DFT results

crystal, theory, electron barrier from the lower sheet into the upper [eV]
HfSe2 on WS2, r2SCAN+rVV10 with HSE06 band edges, -0.930
monolayer PtSeS stacked on monolayer W0.25Mo0.75Se2, r2SCAN+rVV10 with HSE06 band edges, -0.753
In2Se3-oct on PtO2, r2SCAN+rVV10 with HSE06 band edges, -0.718
monolayer Sb2Te2Se stacked on monolayer HfNBr, r2SCAN+rVV10 with HSE06 band edges, -0.392
monolayer BN stacked on monolayer WSeTe, r2SCAN+rVV10 with HSE06 band edges, 2.03
monolayer ZrSeS stacked on monolayer MoTeSe, r2SCAN+rVV10 with HSE06 band edges, -0.657
monolayer MoSTe stacked on monolayer MoTeSe, r2SCAN+rVV10 with HSE06 band edges, 0.826
monolayer HfSe2 stacked on monolayer SiH, r2SCAN+rVV10 with HSE06 band edges, -2.12
monolayer PbFI stacked on monolayer PdSe2, r2SCAN+rVV10 with HSE06 band edges, -0.508
monolayer SrFI stacked on monolayer SnS2, r2SCAN+rVV10 with HSE06 band edges, 3.14
WS2 on ZrSe3, r2SCAN+rVV10 with HSE06 band edges, 0.795
monolayer phosphorene stacked on monolayer ZrS3, r2SCAN+rVV10 with HSE06 band edges, 0.811
monolayer CdCl2 stacked on monolayer Bi2Te3, r2SCAN+rVV10 with HSE06 band edges, 1.45